[PET-OMAD-S (machine-learned potential)] Ga2NAs [P3m1]: volume of the conventional unit cell (Z = 1) = 66.63 Å³
[SCAN] PrScO3 [Pnma]: volume of the conventional unit cell (20 atoms) = 260.8 Å³, volume per atom = 13.04 Å³
[r²SCANh] cesium lutetium gallium oxide Cs2LuGaO4 [P1]: volume of the conventional unit cell = 679.0 Å³, number of formula units Z = 4
[PBEsol] Mo3CoNi2Si3 [P3m1]: volume of the conventional unit cell = 126.1 Å³, number of atoms in the cell = 9
[PBEsol] Sc-Ga-Al compound ScGaAl [Pmma]: volume of the conventional unit cell (Z = 2) = 104.8 Å³, volume per atom = 17.47 Å³
[r2SCAN] Ti-Rh-Sn compound Ti4Rh5Sn6 [R-3m]: volume of the conventional unit cell (hexagonal axes, Z = 3) = 882.9 Å³
[PBE0] Cu4O3 [I41/amd]: volume of the conventional unit cell = 336.0 Å³, number of atoms in the cell = 28
[LDA] Hf-Ni-Ga compound HfNiGa [I4mm]: volume of the conventional unit cell (6 atoms) = 86.67 Å³
[PBEsol] Co-Pd compound Co3Pd5 [P2/m] (remark: not the ground state): volume of the conventional unit cell (8 atoms) = 105.9 Å³
[PBEsol] Sc-Nb-Ni-Al compound ScNbNi4Al2 [P-6m2]: volume of the conventional unit cell = 109.6 Å³, number of formula units Z = 1
[r2SCAN] half-Heusler ScPdSb [F-43m]: volume of the conventional unit cell (12 atoms) = 255.8 Å³
[r2SCAN] Mn-Fe-Pd-Zn compound Mn2Fe2PdZn [P4/nmm]: volume of the conventional unit cell (12 atoms) = 162.6 Å³
[HISS] ordered Cr4Al0.5In0.5 [P-1] (remark: not the ground state; doubtful): volume of the conventional unit cell (10 atoms) = 121.8 Å³
[r2SCAN] RbZnP3O9 [R32]: volume of the conventional unit cell (hexagonal axes) = 671.6 Å³, number of formula units Z = 3, volume per atom = 15.99 Å³
[PBE] antiperovskite Yb3SnO [Pm-3m]: volume of the conventional unit cell (Z = 1) = 107.3 Å³
[vdW-DF3-opt2] zinc-blende AlAs [F-43m]: volume of the conventional unit cell (Z = 4) = 184.8 Å³, volume per atom = 23.10 Å³